Calculated properties

Within RPBE, the (110) surface of CeNi4Si (space group Cmmm) (remark: on the CeNi side of (110), nearest to Ni) is found to have a dissociation barrier of adsorbed N2 (RPBE) of 0.74 eV and a DFT-RPBE energy of side-by-side N2 dissociation products of -1.57 eV.